r2SCAN run on YCoC (P42/mmc) finished: volume of the conventional unit cell = 91.68 Å³, number of atoms in the cell = 6
r2SCAN run on LaIrIn (P-62m, no. 189) finished: unit cell volume = 209.3 Å³, number of atoms in the cell = 9
BEEF-vdW run on RbBrF2 (P63/mmc, no. 194) finished: cell volume (Z = 2) = 234.9 Å³
r2SCAN run on SrTeI (P4/nmm, no. 129) finished: unit cell volume = 214.3 Å³, number of atoms in the cell = 6
PBEsol run on Sr2N2F (C2/c, no. 15) (remark: doubtful: two programs disagree under PBEsol) finished: unit cell volume = 348.4 Å³, number of atoms in the cell = 20, volume per atom = 17.42 Å³
r2SCAN run on CsRb3Os2O8 (P-3m1, no. 164) finished: unit cell volume = 309.1 Å³, number of formula units Z = 1
PBE+D3(BJ) run on InGaSe2 (P63mc, no. 186) finished: unit-cell volume = 215.3 Å³, number of formula units Z = 2
MACE-MPA-0 (machine-learned potential) run on AlCoNi (P3m1, no. 156) finished: unit cell volume = 35.05 Å³, number of atoms in the cell = 3, volume per atom = 11.68 Å³
PET-OMAD-S (machine-learned potential) run on Mg2ZnSe2S (Cmc21) finished: conventional cell volume (24 atoms) = 567.2 Å³
PBEsol run on FeCu3Ni3 (R3m, no. 160) finished: unit cell volume (hexagonal axes, 21 atoms) = 228.5 Å³, volume per atom = 10.88 Å³
r²SCAN+rVV10 run on Sn2GeTe3 (P-3m1, no. 164) finished: cell volume = 178.2 Å³, number of atoms in the cell = 6, volume per atom = 29.70 Å³
r²SCAN+D3(BJ)-ATM run on NaY2CuS4 (Cmcm) finished: unit cell volume = 680.5 Å³, number of formula units Z = 4, volume per atom = 21.27 Å³